First-principles data

1. triclinic Ba2V3F12 (#2): r²SCAN+U magnetic moment per formula unit 7.00 μB
2. V2IrB (Cmcm): GGA-PBEsol magnetic moment per formula unit 0.00 μB
3. Li2GeF6 (P42/mnm): HSE06 hybrid DFT magnetic moment per formula unit 0.00 μB
4. Rb3TaO4 (Pnma): r2SCAN meta-GGA magnetic moment per formula unit 0.00 μB
5. orthorhombic ZnCr2O(PO4)2 (#62): r²SCAN+U magnetic moment per formula unit 6.00 μB
6. rhombohedral GeSe: r²SCAN+D4 magnetic moment per formula unit 0.00 μB
7. trigonal CaMn(PO4)2 (#147): r²SCAN+U magnetic moment per formula unit 3.0 μB
8. orthorhombic Li2Sr4BiAsTe2 (#59): r²SCAN+rVV10 magnetic moment per formula unit 0.00 μB
9. layered perovskite Sr2RuO4 (I4/mmm): GGA-PBEsol magnetic moment per formula unit 0.23 μB
10. SrMnZnP (P4/nmm): AM05 (remark: other calculations of this phase find no net moment) magnetic moment per formula unit 1.36 μB
11. monoclinic GdCd4O(BO3)3 (#8): r²SCANh (remark: in its own antiferromagnetic order) magnetic moment per formula unit 0.00 μB
12. trigonal MnGeN2 (#156): LAK (remark: not the ground state) magnetic moment per formula unit 4.56 μB
13. orthorhombic Nb4Mn3Fe (#47): TM (remark: other calculations of this phase find no net moment) magnetic moment per formula unit 0.80 μB
14. MoTeSe (R3m): vdW-DF-cx magnetic moment per formula unit 0.00 μB
15. rhombohedral RbEuO2 (#166): r2SCAN meta-GGA (remark: the magnetic order is undecided) magnetic moment per formula unit 6.0 μB
16. In4SiSb2Te (I-42m): r²SCAN+rVV10 magnetic moment per formula unit 0.00 μB